First-principles data

| formula | symmetry | system | theory | result |
|---|---|---|---|---|
| LaAuCu₂ | R3m | - | r²SCAN | softest optical mode frequency at q = 0 (negative if unstable) 79.42 1/cm |
| SiSe2F5 | C2/m | +1.5% shear strain between [100] and [010] | rVV10 | softest optical mode frequency at q = 0 (negative if unstable) 50.09 1/cm |
| Ga2Al2PAs3 | Fmm2 | -0.75% biaxial strain in the (001) plane | r²SCAN | softest optical mode frequency at q = 0 (negative if unstable) 96.65 1/cm; average high-frequency dielectric constant 9.296; orientationally averaged refractive index in the long-wavelength limit 3.049 |
| Zr₄GeC₂As | P6̄m2 | - | PET-OMAD-S (machine-learned potential) | softest optical mode frequency at q = 0 (negative if unstable) 90.87 1/cm |